Computed values

Crystal & Space group & Theory & Result \\
\hline
CaLaPtSi$_3$ & Fmmm & r²SCAN & energy above hull 0.0 meV/atom; cohesive energy 5.28 eV/atom; states at Fermi level 0.20 per eV per atom; unenhanced Sommerfeld coefficient 2.76 mJ/(mol K²); density 5.93 g/cm³; formation energy with spin-orbit coupling -0.987 eV/atom \\
ZnGaAl2 & P4/mmm & r²SCAN & energy above hull 76 meV/atom; cohesive energy 2.80 eV/atom; states at Fermi level 0.33 per eV per atom; unenhanced Sommerfeld coefficient 3.08 mJ/(mol K²); density 4.96 g/cm³ \\